{"formula": "Ge3CO8", "sg": "#65", "xc": "PBEsol", "unit cell volume (Z = 2) [Å³]": 210.7, "volume per atom [Å³]": 8.779}
{"formula": "Al5CuMoW", "sg": "#123", "xc": "MACE-MPA-0 (machine-learned potential)", "cell volume [Å³]": 114.3, "number of atoms in the cell": 8}
{"formula": "GeSiO4", "sg": "#65", "xc": "SevenNet-l3i5 (machine-learned potential)", "cell volume V [Å³]": 105.4, "number of formula units Z": 2}
{"formula": "NbHf2TiSe8", "sg": "#35", "xc": "PBEsol", "unit cell volume [Å³]": 571.9, "number of atoms in the cell": 24, "volume per atom [Å³]": 23.83}
{"formula": "Li2K2TeS", "sg": "#74", "xc": "PBEsol", "volume of the unit cell [Å³]": 609.0, "number of formula units Z": 4, "volume per atom [Å³]": 25.38}
{"formula": "chalcopyrite zinc silicon diarsenide", "xc": "PBE", "unit-cell volume [Å³]": 354.9, "number of atoms in the cell": 16}
{"formula": "Sc2PAlO6", "sg": "#146", "xc": "SevenNet-l3i5 (machine-learned potential)", "volume of the conventional unit cell (hexagonal axes, Z = 3) [Å³]": 348.5}
{"formula": "C15 Pt2Na", "xc": "PBE", "volume of the unit cell [Å³]": 435.4, "number of formula units Z": 8, "volume per atom [Å³]": 18.14}
{"formula": "Al3Ga4N5As2", "sg": "#8", "xc": "PBEsol", "unit cell volume [Å³]": 374.6, "number of formula units Z": 2}
{"formula": "Co2Y2H7", "sg": "#12", "xc": "r²SCAN", "cell volume [Å³]": 191.6, "number of formula units Z": 2}
{"formula": "Ti2HfBa3P6", "sg": "#12", "xc": "optB88-vdW", "conventional cell volume [Å³]": 566.2, "number of formula units Z": 2}
{"formula": "SnZnTl2S4", "sg": "#5", "xc": "PET-OMat-S (machine-learned potential)", "conventional cell volume [Å³]": 449.7, "number of formula units Z": 2, "volume per atom [Å³]": 28.11}